Compound & Symmetry & Method & Result \\
\hline
CoCu2Zr & I4/mmm & DFT-r2SCAN & nearest neighbours (Cu–Cu) 2.55 Å; nearest neighbours (Zr–Co) 2.55 Å \\
bismuth antimonide & Imm2 & r2SCAN+rVV10 & nearest neighbours (Bi–Sb) 2.97 Å \\
BiPtCr2O8 & Cmmm & r2SCAN+U & nearest neighbours (Cr–O) 1.96 Å; nearest neighbours (Pt–O) 1.97 Å; nearest neighbours (Bi–O) 2.06 Å \\
CuLaMgP2 & P3m1 & DFT-r2SCAN & nearest neighbours (Mg–P) 2.47 Å; nearest neighbours (Cu–P) 2.49 Å; nearest neighbours (La–P) 2.92 Å \\
Ag3Al2Sr & Cmcm & DFT-r2SCAN & nearest neighbours (Ag–Al) 2.62 Å; nearest neighbours (Sr–Ag) 3.32 Å \\
Ba3Fe2O6 & I4/mmm & r2SCAN+U & nearest neighbours (Fe–O) 1.89 Å; nearest neighbours (Ba–O) 2.74 Å \\
RbNaZrS3 & C2/c & r2SCAN+rVV10 & nearest neighbours (Zr–S) 2.36 Å; nearest neighbours (Na–S) 2.71 Å; nearest neighbours (Rb–S) 3.44 Å \\
Ni2PdCu5 & C2/m & DFT-r2SCAN & nearest neighbours (Ni–Cu) 2.47 Å; nearest neighbours (Cu–Cu) 2.50 Å; nearest neighbours (Pd–Cu) 2.55 Å \\
CoP2Sc3 & Pnma & DFT-r2SCAN & nearest neighbours (Co–P) 2.26 Å; nearest neighbours (Sc–Co) 2.53 Å \\
copper chromium disulfide & R3m & DFT-r2SCAN & nearest neighbours (Cu–S) 2.19 Å; nearest neighbours (Cr–S) 2.38 Å \\
Rb2Li2NpSe4 & C2/m & r2SCAN+rVV10 & nearest neighbours (Li–Se) 2.53 Å; nearest neighbours (Np–Se) 2.82 Å; nearest neighbours (Rb–Se) 3.49 Å \\
Fe3Ge4 & C2/m & DFT-r2SCAN & nearest neighbours (Fe–Ge) 2.40 Å; nearest neighbours (Fe–Fe) 2.41 Å \\
Li2BeH4 & I-42m & DFT-r2SCAN & nearest neighbours (Be–H) 1.42 Å; nearest neighbours (Li–H) 1.84 Å \\
Ga4LaSc2 & Immm & DFT-r2SCAN & nearest neighbours (Ga–Ga) 2.50 Å; nearest neighbours (Sc–Ga) 2.82 Å; nearest neighbours (La–Ga) 3.21 Å \\
Ca(BF4)F & C2/c & DFT-r2SCAN & nearest neighbours (B–F) 1.39 Å; nearest neighbours (Ca–F) 2.14 Å \\
L10 CdPt & - & DFT-r2SCAN & nearest neighbours (Pt–Cd) 2.85 Å \\
C16H16CdO10S & C2 & r2SCAN+rVV10 & nearest neighbours (H–O) 0.98 Å; nearest neighbours (H–C) 1.08 Å; nearest neighbours (C–O) 1.26 Å; nearest neighbours (C–C) 1.38 Å; nearest neighbours (O–S) 1.44 Å; nearest neighbours (Cd–O) 2.20 Å \\
Cd2Cs3H8Rb & P-3m1 & DFT-r2SCAN & nearest neighbours (Cd–H) 1.79 Å; nearest neighbours (Rb–H) 2.73 Å; nearest neighbours (Cs–H) 2.92 Å \\
Ca4BiAsBr2 & P2/m & r2SCAN+rVV10 & nearest neighbours (Ca–As) 2.91 Å; nearest neighbours (Ca–Bi) 3.04 Å; nearest neighbours (Ca–Br) 3.18 Å \\
Br6CePbTl & P-31c & r2SCAN+U & nearest neighbours (Ce–Br) 2.93 Å; nearest neighbours (Pb–Br) 3.03 Å; nearest neighbours (Tl–Br) 3.34 Å \\
AuNiZn & I4mm & DFT-r2SCAN & nearest neighbours (Ni–Zn) 2.47 Å; nearest neighbours (Ni–Au) 2.69 Å \\
Ce2PaRb2Se6 & C2/m & r2SCAN+rVV10 & nearest neighbours (Pa–Se) 2.87 Å; nearest neighbours (Ce–Se) 2.98 Å; nearest neighbours (Rb–Se) 3.45 Å \\
F6NaRb4 & R-3c & DFT-r2SCAN & nearest neighbours (Na–F) 2.30 Å; nearest neighbours (Rb–F) 2.74 Å \\
Cs2HI & R-3m & r2SCAN+rVV10 & nearest neighbours (Cs–H) 3.27 Å; nearest neighbours (Cs–I) 3.77 Å \\
C14H10N2O5 & P2_1 & r2SCAN+rVV10 & nearest neighbours (H–O) 1.00 Å; nearest neighbours (H–N) 1.02 Å; nearest neighbours (C–H) 1.08 Å; nearest neighbours (C–O) 1.23 Å; nearest neighbours (O–N) 1.23 Å; nearest neighbours (C–C) 1.38 Å \\
strontium gallium tantalate & I4/m & DFT-r2SCAN & nearest neighbours (Ga–O) 1.98 Å; nearest neighbours (Ta–O) 1.98 Å; nearest neighbours (Sr–O) 2.64 Å \\
Ba8In2Rh & C2/m & DFT-r2SCAN & nearest neighbours (Ba–Rh) 3.04 Å; nearest neighbours (Ba–In) 3.60 Å \\
CsNbOCl4 & C2 & r2SCAN+rVV10 & nearest neighbours (Nb–O) 1.75 Å; nearest neighbours (Nb–Cl) 2.38 Å; nearest neighbours (Cs–Cl) 3.40 Å \\
Sr4PdPt2 & Cm & DFT-r2SCAN & nearest neighbours (Pd–Pt) 2.89 Å; nearest neighbours (Pt–Pt) 2.91 Å; nearest neighbours (Sr–Pt) 3.05 Å; nearest neighbours (Sr–Pd) 3.09 Å \\
GaNbO4 & C2/m & DFT-r2SCAN & nearest neighbours (Nb–O) 1.80 Å; nearest neighbours (Ga–O) 1.89 Å \\
PbPt(SO4)2 & C2/m & DFT-r2SCAN & nearest neighbours (S–O) 1.45 Å; nearest neighbours (Pt–O) 2.02 Å; nearest neighbours (Pb–O) 2.57 Å \\
C9H8MgN2O6 & Cc & r2SCAN+rVV10 & nearest neighbours (Mg–O) 2.05 Å \\